Simulation summary

r2SCAN run on Pt3Mg (I4/mmm) finished: volume of the unit cell (8 atoms) = 123.0 Å³
PBE run on ScCoSi3 (Cmmm) finished: cell volume = 305.4 Å³, number of formula units Z = 4
PBEsol run on Ce2CuO4 (I4/mmm) finished: cell volume V (Z = 2) = 180.7 Å³, volume per atom = 12.91 Å³
r2SCAN run on Sc4Ir2In5 (Pbam) finished: cell volume = 457.4 Å³, number of formula units Z = 2